Computed values

PET-OMat-S (machine-learned potential) predicts that TaVNi12In2 in No. 139 has a unit-cell volume (Z = 2) of 394.7 Å³ and a volume per atom of 12.34 Å³.

DFT-r2SCAN predicts that In8Ga2Sn in No. 12 has a cell volume of 558.1 Å³ and a number of formula units Z of 2.

r²SCAN+SOC gives Ag2CaSnCl6 in No. 146 a conventional cell volume (hexagonal axes, Z = 3) of 796.7 Å³.

DFT-PBEsol gives Al3B2As5 in No. 119 a unit cell volume of 378.1 Å³ and a number of atoms in the cell of 20.

DFT-PBEsol gives NbTe in No. 187 a cell volume V (2 atoms) of 41.97 Å³.

PET-OMat-S (machine-learned potential) gives Ti3Mn in No. 65 a unit-cell volume (8 atoms) of 123.1 Å³.

DFT-r2SCAN predicts that WFe2B in No. 63 has a volume of the unit cell (Z = 4) of 170.2 Å³.

DFT-PBEsol predicts that Ga2Al3As4Sb in No. 160 has a unit cell volume (hexagonal axes) of 717.4 Å³, a number of formula units Z of 3 and a volume per atom of 23.91 Å³.